Calculations on Be4Te3O (space group P-43m) with rMS-RPBEl yield a conventional cell volume of 143.7 Å³, a number of formula units Z of 1 and a volume per atom of 17.96 Å³.
Calculations on SnSiO4 (space group I41/a) with SevenNet-0+D3(BJ) (machine-learned potential) yield a conventional cell volume of 237.8 Å³ and a number of atoms in the cell of 24.
Calculations on BaSe2S (space group P-421m) with PBEsol yield a conventional cell volume (Z = 2) of 211.0 Å³.
Calculations on AlZrZnSn (space group Pmmm) with SOGGA yield a conventional cell volume of 72.39 Å³ and a number of formula units Z of 1.
Calculations on ScZrBe2C2 (space group P-6m2) with r²SCAN yield a conventional cell volume (6 atoms) of 61.86 Å³ and a volume per atom of 10.31 Å³.
Calculations on Mn3PtPd2 (space group P4/mmm) with PBEsol (remark: not the ground state) yield a conventional cell volume (Z = 1) of 86.58 Å³.
With r²SCAN, we obtain for Na3Os2Sb5 (space group Pc) a conventional cell volume (80 atoms) of 1870 Å³ and a volume per atom of 23.37 Å³.
With vdW-DF3-opt2, we obtain for GaB2P3 (space group P3m1) a conventional cell volume of 86.33 Å³ and a number of formula units Z of 1.
Calculations on TeP2O6F2 (space group P-3) with r2SCAN+D3(BJ) yield a conventional cell volume of 154.4 Å³, a number of formula units Z of 1 and a volume per atom of 14.03 Å³.
With r²SCAN, we obtain for Sc3AlN4 (space group C2/m) a conventional cell volume of 170.3 Å³ and a number of formula units Z of 2.
With r²SCAN, we obtain for Hf5Ta2C6O2 (space group R-3m) a conventional cell volume (hexagonal axes) of 543.1 Å³ and a number of atoms in the cell of 45.
Calculations on Sr3MgN (space group Pm-3m) with HSE06 yield a conventional cell volume of 154.0 Å³ and a number of atoms in the cell of 5.